Simulation summary

Formula, Symmetry, Case, Method, Remark, Result, experiment
Cu-Zn-Ga compound Cu3Zn2Ga, Cmmm, -, r²SCAN, -, convex hull distance ΔE_hull 28 meV/atom; energy of cohesion 3.01 eV/atom; D(EF) 0.19 per eV per atom; band-structure Sommerfeld coefficient γ_band 2.70 mJ/(mol K²); crystal density 8.56 g/cm³, -
Ni-Pt compound NiPt, I4_1/amd, -, PBEsol+DMFT, -, Sommerfeld parameter γ 14.966 mJ/(mol K²), "Pt0.5Ni0.5 (alloy, disordered fcc, Fm-3m): Sommerfeld coefficient = 12.81 mJ/(mol K²) (polycrystal, disordered, low-temperature specific heat)"
Ba2CuO2Cl, R-3m, -, r²SCAN, -, CV at 50 K 52.8 J/(mol K); CV at 100 K 91.2 J/(mol K); CV at 200 K 121.8 J/(mol K); CV at 298 K 133.8 J/(mol K); CV at 600 K 145.2 J/(mol K); CV at 1000 K 148.2 J/(mol K), -
Ca-In compound Ca5In3, I4/mcm, -, r²SCAN, -, convex hull distance ΔE_hull 26 meV/atom; energy of cohesion 2.67 eV/atom; D(EF) 0.72 per eV per atom; band-structure Sommerfeld coefficient γ_band 13.60 mJ/(mol K²); crystal density 3.44 g/cm³, -
Pd-Ag compound Pd2Ag13, P-1, -, r²SCAN, -, convex hull distance ΔE_hull 3 meV/atom; energy of cohesion 3.07 eV/atom; D(EF) 0.26 per eV per atom; band-structure Sommerfeld coefficient γ_band 9.2 mJ/(mol K²); crystal density 10.58 g/cm³, -
CaSc3Cu8, P3m1, -, r²SCAN, -, convex hull distance ΔE_hull 44 meV/atom; energy of cohesion 3.95 eV/atom; D(EF) 0.65 per eV per atom; band-structure Sommerfeld coefficient γ_band 18.5 mJ/(mol K²); crystal density 6.20 g/cm³, -
ordered Ta0.1Nb0.9, P4/mmm, -, r²SCAN, -, convex hull distance ΔE_hull 2 meV/atom; energy of cohesion 6.58 eV/atom; D(EF) 1.38 per eV per atom; band-structure Sommerfeld coefficient γ_band 3.26 mJ/(mol K²); crystal density 9.37 g/cm³; E_form (SOC) 0.000 eV/atom, "Ta0.1Nb0.9 (alloy, Im-3m): Sommerfeld coefficient = 7.85 mJ/(mol K²)"
SSeSi, Cmmm, -, r²SCAN+rVV10, -, CV at 50 K 18.6 J/(mol K); CV at 100 K 35.4 J/(mol K); CV at 200 K 54.3 J/(mol K); CV at 298 K 63.3 J/(mol K); CV at 600 K 71.4 J/(mol K); CV at 1000 K 73.5 J/(mol K), -
FePd2Se2, Ibam, -, PBEsol+DMFT, -, Sommerfeld parameter γ 9.135 mJ/(mol K²), -
B6Ba7O18Sc, R-3, -, r²SCAN, -, S_vib(50 K) 86 J/(mol K); S_vib(100 K) 246 J/(mol K); S_vib(200 K) 522 J/(mol K); S_vib(298 K) 730 J/(mol K); S_vib(600 K) 1178 J/(mol K); S_vib(1000 K) 1552 J/(mol K), -
NpP4S12, I4_1/a, -, r²SCAN, -, S_vib(50 K) 66 J/(mol K); S_vib(100 K) 170 J/(mol K); S_vib(200 K) 345 J/(mol K); S_vib(298 K) 478 J/(mol K); S_vib(600 K) 745 J/(mol K); S_vib(1000 K) 955 J/(mol K), -
Ni-Cd compound NiCd6, R-3m, -, PBEsol+DMFT, -, Sommerfeld parameter γ 5.537 mJ/(mol K²), -
Ba2Sr4As3F2, I4/mmm, -, r²SCAN+rVV10, -, convex hull distance ΔE_hull 50 meV/atom; energy of cohesion 4.17 eV/atom; D(EF) 0.25 per eV per atom; band-structure Sommerfeld coefficient γ_band 6.5 mJ/(mol K²); crystal density 4.76 g/cm³, -
amorphous Zr60Hf25Al15 oxide, -, -, r²SCAN+rVV10, a learned potential made the glass, vibrational entropy at 300 K 2.20 k_B per atom; zero point energy EZP 71.0 meV/atom, -
tungsten diboride (WB2), R-3m, -, GGA-PBEsol, -, standard entropy at 298.15 K 41.52 J/(mol K), -
orthorhombic nickel monogermanide (NiGe), -, -, PBEsol+DMFT, -, Sommerfeld parameter γ 1.422 mJ/(mol K²), -
Ni2Se3, R-3c, "(10-11) surface, 5.0 Å film", PBEsol+DMFT, -, Sommerfeld parameter γ 8.495 mJ/(mol K²), -
InGaBi2, C2/m, -, r²SCAN+rVV10, -, convex hull distance ΔE_hull 78 meV/atom; energy of cohesion 2.63 eV/atom; D(EF) 0.32 per eV per atom; band-structure Sommerfeld coefficient γ_band 3.00 mJ/(mol K²); crystal density 8.99 g/cm³; E_form (SOC) 0.062 eV/atom, -
corundum-type Ti2O3, R-3c, -, PBEsol+DMFT, -, Sommerfeld parameter γ 7.355 mJ/(mol K²), -
BaY2NiO5 (barium yttrium nickel oxide), Immm, -, r²SCAN+U, -, S_vib(50 K) 16.2 J/(mol K); S_vib(100 K) 58.5 J/(mol K); S_vib(200 K) 144.9 J/(mol K); S_vib(298 K) 214.2 J/(mol K); S_vib(600 K) 355.5 J/(mol K); S_vib(1000 K) 467.1 J/(mol K), -
Sb4SeY5, I4/mmm, -, r²SCAN+rVV10, -, convex hull distance ΔE_hull 15 meV/atom; energy of cohesion 5.10 eV/atom; D(EF) 0.22 per eV per atom; band-structure Sommerfeld coefficient γ_band 5.2 mJ/(mol K²); crystal density 5.90 g/cm³; E_form (SOC) -1.537 eV/atom, -
Cu3O6RaSmSr, P4mm, -, r²SCAN, -, convex hull distance ΔE_hull 17 meV/atom; D(EF) 0.12 per eV per atom; band-structure Sommerfeld coefficient γ_band 3.5 mJ/(mol K²); crystal density 7.01 g/cm³; total magnetization excluding 4f moments 0.00 μB per formula unit, -
Zr3Ti3CuSe2, P-62m, -, PBEsol+DMFT, -, Sommerfeld parameter γ 13.221 mJ/(mol K²), -
pentatungsten trisilicide (W5Si3), I4/mcm, -, r²SCAN, -, CV at 50 K 46.4 J/(mol K); CV at 100 K 105.6 J/(mol K); CV at 200 K 158.4 J/(mol K); CV at 298 K 177.6 J/(mol K); CV at 600 K 193.6 J/(mol K); CV at 1000 K 197.6 J/(mol K), heat capacity = 181.38 J/(mol K) (298.15 K)
PdCd, P4/mmm, -, "r²SCAN, harmonic, at constant volume", -, CV(298 K) from r2SCAN harmonic phonons 48.4 J/(mol K), -
CsPdCl3, Ibam, -, r²SCAN+rVV10, -, S_vib(50 K) 45.0 J/(mol K); S_vib(100 K) 94.5 J/(mol K); S_vib(200 K) 163.0 J/(mol K); S_vib(298 K) 208.5 J/(mol K); S_vib(600 K) 293.0 J/(mol K); S_vib(1000 K) 356.0 J/(mol K), -
Sc5TiAl3, P63/mcm, -, r²SCAN, -, convex hull distance ΔE_hull 18 meV/atom; energy of cohesion 4.31 eV/atom; D(EF) 0.85 per eV per atom; band-structure Sommerfeld coefficient γ_band 18.00 mJ/(mol K²); crystal density 3.17 g/cm³, -
Li-Sc-Rh-Pt compound LiScRhPt, F-43m, -, PBEsol+DMFT, -, Sommerfeld parameter γ 3.096 mJ/(mol K²), -
Mg-Ti-Zn compound MgTiZn, P4/nmm, -, r²SCAN, -, convex hull distance ΔE_hull 61 meV/atom; energy of cohesion 2.74 eV/atom; D(EF) 0.64 per eV per atom; band-structure Sommerfeld coefficient γ_band 4.53 mJ/(mol K²); crystal density 4.30 g/cm³, -
Y-Mg-Pd compound YMg4Pd2, P4_2/mnm, -, r²SCAN, -, convex hull distance ΔE_hull 47 meV/atom; energy of cohesion 3.23 eV/atom; D(EF) 0.47 per eV per atom; band-structure Sommerfeld coefficient γ_band 7.77 mJ/(mol K²); crystal density 4.57 g/cm³, -
CuHfKSe2Te, P2_1/m, -, r²SCAN+rVV10, -, convex hull distance ΔE_hull 0.0 meV/atom; energy of cohesion 4.46 eV/atom; D(EF) 0.07 per eV per atom; band-structure Sommerfeld coefficient γ_band 1.02 mJ/(mol K²); crystal density 6.11 g/cm³; E_form (SOC) -1.177 eV/atom, -
NbPd9Ga2, P4/mmm, -, r²SCAN, -, convex hull distance ΔE_hull 8 meV/atom; energy of cohesion 4.58 eV/atom; D(EF) 0.38 per eV per atom; band-structure Sommerfeld coefficient γ_band 10.6 mJ/(mol K²); crystal density 11.07 g/cm³, -